Computed values

Li2U3O7(PO4)2 (I41/amd) was studied in r2SCAN + spin-orbit coupling, where its valence spin splitting equals 0.00 meV, its valence spin splitting coefficient α equals 0.00 eV Å, its conduction spin splitting equals 0.00 meV and its conduction spin splitting coefficient α equals 0.00 eV Å.

Within r2SCAN + spin-orbit coupling, Mg2ZnF6 (P-3m1) is found to have a valence spin splitting of 0.00 meV, a valence spin splitting coefficient α of 0.00 eV Å, a conduction spin splitting of 0.00 meV and a conduction spin splitting coefficient α of 0.00 eV Å.

Within r2SCAN + spin-orbit coupling, Y(CH3ON)2(HCO2)3 (C2) is found to have a valence spin splitting of 0.00 meV and a conduction spin splitting of 1 meV.

Within r2SCAN + spin-orbit coupling, Ca2WO5 (C2) is found to have a valence spin splitting of 0.00 meV, a conduction spin splitting of 78 meV and a conduction spin splitting coefficient α of 0.32 eV Å.

K3NpO4(O2) (P21/c) was studied in r2SCAN + spin-orbit coupling, where its valence spin splitting equals 0.00 meV, its valence spin splitting coefficient α equals 0.00 eV Å, its conduction spin splitting equals 0.00 meV and its conduction spin splitting coefficient α equals 0.00 eV Å.

Rb2InP2S7 (C2/m) was studied in r2SCAN + spin-orbit coupling, where its valence spin splitting equals 0.00 meV, its valence spin splitting coefficient α equals 0.00 eV Å, its conduction spin splitting equals 0.00 meV and its conduction spin splitting coefficient α equals 0.00 eV Å.

orthorhombic CsPbCl3 (Pnma) was studied in r2SCAN + spin-orbit coupling, where its valence spin splitting equals 0.00 meV, its valence spin splitting coefficient α equals 0.00 eV Å, its conduction spin splitting equals 0.00 meV and its conduction spin splitting coefficient α equals 0.00 eV Å.

Within r2SCAN + spin-orbit coupling, C16H13FO2S (P-1) is found to have a valence spin splitting of 0.00 meV, a valence spin splitting coefficient α of 0.00 eV Å, a conduction spin splitting of 0.00 meV and a conduction spin splitting coefficient α of 0.00 eV Å.